First-principles data

r2SCAN gives NbP2O7 (P21) a lattice vibrational free energy at 50 K of 96 meV/atom, a lattice vibrational free energy at 100 K of 94 meV/atom, a lattice vibrational free energy at 200 K of 87 meV/atom, a lattice vibrational free energy at 298 K of 73 meV/atom, a lattice vibrational free energy at 600 K of 2 meV/atom and a lattice vibrational free energy at 1000 K of -144 meV/atom.
rVV10 gives Ta₂Sn₂S₇Se (P3m1, No. 156) a V/N of 22.2 Å^3/atom.
r2SCAN+U gives Cr₂O₅ (P2₁2₁2₁, No. 19) a hydrostatic pressure coefficient of the energy gap of 1.8 meV/GPa, a theoretical slope of E_g versus the natural logarithm of volume of -0.08 eV, a theoretical a_V (lowest direct gap) of -0.55 eV, a d ln μ/d ln V of the magnetic moment μ of -0.01 and a hydrostatic bulk modulus of 45.9 GPa.
r2SCAN+rVV10 predicts that C₁₂H₉Cl₂N₃O₄ (P1̄, No. 2) has a C 2p PDOS per atom integrated over occupied states of 2.5, a carbon 2p band centre (filled states only, valence band top at zero) of -5.25 eV, a H 1s PDOS per atom integrated over occupied states of 0.6, a hydrogen 1s band centre (filled states only, valence band top at zero) of -6.66 eV, an O 2p PDOS per atom integrated over occupied states of 4.7 and an oxygen 2p band centre (filled states only, valence band top at zero) of -3.19 eV.
PET-OMAD-S (machine-learned potential) gives HfTaN (Cmmm, No. 65) a V/N of 14.2 Å^3/atom.
vdW-DF3-opt2 predicts that Pb₂SnSTe₂ (P3m1, No. 156) (+1.6% equibiaxial strain in (0001)) has a V/N of 31.2 Å^3/atom.
PET-OMAD-S (machine-learned potential) gives ScHgZnAl (F4̄3m, No. 216) a ΔH_f of -0.29 eV atom⁻¹.
r2SCAN predicts that Cu₄O(SeO₃)₃ (P1̄, No. 2) has a hole effective mass m_h* at 4° to the [011̄] axis of 18 m0 and a hole effective mass m_h* at 3° to the [111] axis of 38 m0.
r2SCAN shifted to the HSE06 gap gives CsAu2F7 (C2/c) a photon energy hν at the 1 per micron onset of direct absorption of 4.20 eV, a theoretical optical absorption onset relative to E_g of 0.19 eV, a photon energy hν at the 10 per micron onset of direct absorption of 5.05 eV, a direct-transition absorption coefficient α(589 nm) of 0.00 per μm and an ideal solar cell efficiency η (thickness L = 0.5 μm, direct absorption) of 0.0 %.
r2SCAN predicts that ZrNbSi₂ (Pmmn, No. 59) has a density of 6.07 g/cm³, a decomposition energy (negative if stable) of 98 meV/atom, an E_coh of 6.13 eV atom⁻¹ and a DOS at the Fermi level of 0.48 per eV per atom.
r2SCAN gives NbVRh₂ (P4/mmm, No. 123) an imaginary part of the dielectric constant due to interband transitions at 3 eV of 23 and an imaginary part of the dielectric constant due to interband transitions at 5 eV of 11.
PBE0 predicts that Sr substituting for Hf adjacent to In substituting for Hf in monoclinic HfO₂ (P2₁/c, No. 14) (remark: the host may rearrange around In_Hf–Sr_Hf(0); the host may rearrange around Sr_Hf(+1)) has an association energy (energy released on pairing) for In_Hf⁻ + Sr_Hf⁺ ⇌ (In_Hf-Sr_Hf)⁰ of 0.80 eV.
r2SCAN+rVV10 gives LiCrP₂Se₆ (C2, No. 5) a theoretical smallest direct band-gap energy E_g,dir of 1.56 eV.
r2SCAN predicts that RbLiO (Pnma, No. 62) has a lattice vibrational free energy at 50 K of 51 meV/atom, a lattice vibrational free energy at 100 K of 47 meV/atom, a lattice vibrational free energy at 200 K of 31 meV/atom, a lattice vibrational free energy at 298 K of 6 meV/atom, a lattice vibrational free energy at 600 K of -110 meV/atom and a lattice vibrational free energy at 1000 K of -319 meV/atom.
r2SCAN predicts that Cu4Al (P213) (remark: metallic, and in good metals electrons carry most of the heat) has an electronic part of the thermal conductivity at 300 K derived from the electrical resistivity via the W–F law of 43 W/m-K, a Pugh's ratio B/G of 2.63, a longitudinal sound velocity of 5.35 km/s, a v_t of 2.69 km/s, a v_m of 3.01 km/s, a Debye temperature of 390 K and a minimum lattice thermal conductivity of 1.1 W/m-K.
r2SCAN with HSE06 band edges gives F substituting for Se in TbErAg₂Se₄ (Cmm2, No. 35) (4d position, fractional coordinates 0.2, 0, 0.72) (remark: further charges may be stable) a PL band width W(300 K) for hole capture by the -1 state of 0.36 eV.